First-principles data

YHgTc2O8 (P-3m1); r²SCAN+rVV10; energy above the convex hull: 125 meV/atom; cohesive energy of the solid: 5.25 eV per atom; total DOS at the Fermi energy: 0.38 per eV per atom; band-structure Sommerfeld coefficient γ_band: 10.7 mJ/(mol K²); mass per unit volume: 4.31 g cm⁻³; DFT+SOC formation energy: -1.807 eV per atom
hexagonal Nb4AuC3 (P6_3/mmc, No. 194); r2SCAN meta-GGA; energy above the convex hull: 35 meV/atom; cohesive energy of the solid: 7.07 eV per atom; total DOS at the Fermi energy: 0.48 per eV per atom; band-structure Sommerfeld coefficient γ_band: 9.04 mJ/(mol K²); mass per unit volume: 9.56 g cm⁻³; DFT+SOC formation energy: -0.575 eV per atom
orthorhombic LaNiZn2 (Cmcm, No. 63); r2SCAN meta-GGA; energy above the convex hull: 0.0 meV/atom; cohesive energy of the solid: 3.29 eV per atom; total DOS at the Fermi energy: 0.42 per eV per atom; band-structure Sommerfeld coefficient γ_band: 4.00 mJ/(mol K²); mass per unit volume: 7.42 g cm⁻³
orthorhombic Sc4RhAu3 (Pmmm, No. 47); r2SCAN meta-GGA; energy above the convex hull: 29 meV/atom; cohesive energy of the solid: 4.86 eV per atom; total DOS at the Fermi energy: 0.65 per eV per atom; band-structure Sommerfeld coefficient γ_band: 12.16 mJ/(mol K²); mass per unit volume: 9.70 g cm⁻³; DFT+SOC formation energy: -0.910 eV per atom
tetragonal TiNi3Al2 (P4/mmm, No. 123); r2SCAN meta-GGA; energy above the convex hull: 71 meV/atom; cohesive energy of the solid: 4.88 eV per atom; total DOS at the Fermi energy: 0.62 per eV per atom; band-structure Sommerfeld coefficient γ_band: 8.82 mJ/(mol K²); mass per unit volume: 6.27 g cm⁻³
tetragonal YbHfRh2 (P4/mmm, No. 123); r2SCAN meta-GGA; energy above the convex hull: 0.0 meV/atom; cohesive energy of the solid: 5.70 eV per atom; total DOS at the Fermi energy: 1.29 per eV per atom; band-structure Sommerfeld coefficient γ_band: 12.16 mJ/(mol K²); mass per unit volume: 12.66 g cm⁻³; DFT+SOC formation energy: -0.908 eV per atom
orthorhombic La2AgGa3 (Fmmm, No. 69); r2SCAN meta-GGA; energy above the convex hull: 34 meV/atom; cohesive energy of the solid: 3.87 eV per atom; total DOS at the Fermi energy: 0.68 per eV per atom; band-structure Sommerfeld coefficient γ_band: 9.66 mJ/(mol K²); mass per unit volume: 6.80 g cm⁻³
La2Cu4GaAl (P-3m1); r2SCAN meta-GGA; energy above the convex hull: 38 meV/atom; cohesive energy of the solid: 4.08 eV per atom; total DOS at the Fermi energy: 0.69 per eV per atom; band-structure Sommerfeld coefficient γ_band: 13.04 mJ/(mol K²); mass per unit volume: 6.63 g cm⁻³
tetragonal Y11Si10 (I4/mmm, No. 139); r2SCAN meta-GGA; energy above the convex hull: 43 meV/atom; cohesive energy of the solid: 5.22 eV per atom; total DOS at the Fermi energy: 0.52 per eV per atom; band-structure Sommerfeld coefficient γ_band: 25.8 mJ/(mol K²); mass per unit volume: 4.39 g cm⁻³
monoclinic PdPt6Cu5 (P2/m, No. 10); r2SCAN meta-GGA; energy above the convex hull: 35 meV/atom; cohesive energy of the solid: 4.93 eV per atom; total DOS at the Fermi energy: 0.86 per eV per atom; band-structure Sommerfeld coefficient γ_band: 24.4 mJ/(mol K²); mass per unit volume: 15.99 g cm⁻³; DFT+SOC formation energy: -0.117 eV per atom
monoclinic Ca3Ir2Ge4 (C2/m, No. 12); r2SCAN meta-GGA; energy above the convex hull: 30 meV/atom; cohesive energy of the solid: 4.72 eV per atom; total DOS at the Fermi energy: 0.44 per eV per atom; band-structure Sommerfeld coefficient γ_band: 9.36 mJ/(mol K²); mass per unit volume: 7.10 g cm⁻³; DFT+SOC formation energy: -0.707 eV per atom
monoclinic Y2BiO5 (P2_1/c, No. 14); r2SCAN meta-GGA; energy above the convex hull: 101 meV/atom; cohesive energy of the solid: 5.86 eV per atom; total DOS at the Fermi energy: 0.06 per eV per atom; band-structure Sommerfeld coefficient γ_band: 1.20 mJ/(mol K²); mass per unit volume: 7.07 g cm⁻³; DFT+SOC formation energy: -2.716 eV per atom